r²SCAN predicts that BiZnInS₄ [Imma, no. 74] has a G of 26.6 GPa, a Young's modulus E of 70.8 GPa, a Poisson's ratio of 0.33, a calculated density of 5.27 g/cc, a K of 70.3 GPa and a Ranganathan–Ostoja-Starzewski anisotropy index of 0.38.
r²SCAN gives LaPdPtAl [R3m] a G of 31.9 GPa, a Young's modulus E of 86.6 GPa, a Poisson's ratio of 0.36, a calculated density of 9.30 g/cc, a K of 98.5 GPa and a Ranganathan–Ostoja-Starzewski anisotropy index of 0.43.
r²SCAN gives CeMnGe [P4/nmm, no. 129] a G of 45.9 GPa, a Young's modulus E of 111 GPa, a Poisson's ratio of 0.21, a calculated density of 6.77 g/cc, a K of 62.9 GPa and a Ranganathan–Ostoja-Starzewski anisotropy index of 0.29.
r²SCAN+rVV10 gives SiH [P-3m1] a G of 19.9 GPa, a Young's modulus E of 47.3 GPa, a Poisson's ratio of 0.19, a calculated density of 1.49 g/cc, a K of 11.8 GPa and a Ranganathan–Ostoja-Starzewski anisotropy index of 7.7.